Computed values

CaB3O3(OH)5·4H2O in P21/c by SCAN (remark: it relaxed far from the starting structure) -> unit-cell volume (Z = 4) 939.6 Å³
Hf₂ZrGeO₈ in C2/m by PBE -> unit-cell volume (24 atoms) 262.6 Å³
LaRhSi₃ (lanthanum rhodium silicide) in I4mm by PET-MAD-S 1.6 (machine-learned potential) -> unit-cell volume 178.4 Å³, number of atoms in the cell 10, volume per atom 17.84 Å³
InGaSb₂ (indium gallium antimonide) in P3m1 by PET-MAD-S 1.6 (machine-learned potential) -> unit-cell volume 127.9 Å³, number of formula units Z 1
TaO₂ (tantalum(IV) oxide) in P3̄m1 by LDA -> unit-cell volume 36.33 Å³, number of formula units Z 1, volume per atom 12.11 Å³
CrMn₂Ir₃ intermetallic in Amm2 by MACE-MPA-0 (machine-learned potential) -> unit-cell volume 158.4 Å³, number of formula units Z 2
wurtzite gallium mononitride by GFN1-xTB (tight binding) -> unit-cell volume (4 atoms) 51.84 Å³, volume per atom 12.96 Å³
Sr₄AlTaO₈ (strontium aluminum tantalum oxide) in C2/m by PET-MAD-S 1.6 (machine-learned potential) -> unit-cell volume 382.3 Å³, number of formula units Z 2